DFT results

crystal & space group & functional & remark & highest phonon wavenumber at q = 0 (without LO–TO splitting) [1/cm] \\
\hline
BeHgS2 & I-42d & DFT-r2SCAN & without LO-TO splitting & 522 \\
CsNaCdS$_2$ & I$\bar{4}$m2, no. 119 & DFT-PBEsol & without LO-TO splitting & 290 \\
CaV(BO$_3$)$_2$ & P$\bar{1}$, no. 2 & r²SCAN+U & without LO-TO splitting & 1250 \\
Ga3AlO6 & P-1 & DFT-r2SCAN & without LO-TO splitting & 780 \\